Formula; Symmetry; Method; Result
Ba2S; P4/nmm; r2SCAN+rVV10; "cohesive energy 4.08 eV/atom; density 3.92 g/cm³"
BaCa14Mg; Amm2; r2SCAN meta-GGA; "cohesive energy 2.04 eV/atom; density 1.75 g/cm³"
La₂Sc₂Y₅; P1̄; r2SCAN meta-GGA; "cohesive energy 3.97 eV/atom; density 4.61 g/cm³"
BeCdO₂; Pmn2₁; AFQMC; cohesive energy 4.499 eV/atom
Ba₈N₂S; C2/m; r2SCAN+rVV10; "cohesive energy 3.51 eV/atom; density 3.39 g/cm³"